Simulation summary

r2SCAN+U+rVV10 run on Ge2MoF8 (P-1, no. 2) finished: calculated single-layer band gap = 2.09 eV, calculated minimum spin-conserving direct band gap of the monolayer = 2.10 eV
HSE06 run on C12H12Eu2O16 (P-1, no. 2) finished: calculated single-layer band gap = 2.81 eV
HSE06 run on TlOsO3 (R-3, no. 148) finished: calculated single-layer band gap = 2.51 eV
HSE06 run on Ta2VSe2S4 (Cm, no. 8) finished: calculated single-layer band gap = 1.04 eV
HSE06 run on NiS6F2 (C2/m) finished: calculated single-layer band gap = 2.75 eV
HSE06 run on TeSe4 (Cc) finished: calculated single-layer band gap = 1.36 eV
r2SCAN+rVV10 run on BaSrCu2 (P63mc) finished: calculated single-layer band gap = 0.00 eV
r2SCAN+rVV10 run on K2CaSn2S4 (C2/m, no. 12) finished: calculated single-layer band gap = 2.53 eV, calculated minimum direct band gap of the monolayer = 2.59 eV, calculated monolayer band gap with spin-orbit coupling = 2.52 eV
HSE06 run on AgBi2F12 (P-1, no. 2) finished: calculated single-layer band gap = 2.94 eV
HSE06 run on GdBrF2 (R-3m, no. 166) finished: calculated single-layer band gap = 6.17 eV
r2SCAN+rVV10 run on Sn3S4 (R-3m, no. 166) finished: calculated single-layer band gap = 0.00 eV
HSE06 run on Bi2TeS2 (R-3m) finished: calculated single-layer band gap = 1.89 eV
HSE06 run on UO2(SeO3) (P21/m, no. 11) finished: calculated single-layer band gap = 4.38 eV
HSE06 run on C12H10Cl2CsN2O4 (P-1, no. 2) finished: calculated single-layer band gap = 0.75 eV
HSE06 run on Sr2SI2 (R-3m, no. 166) finished: calculated single-layer band gap = 3.99 eV
HSE06 run on Sb2S6O21 (P-1, no. 2) finished: calculated single-layer band gap = 6.01 eV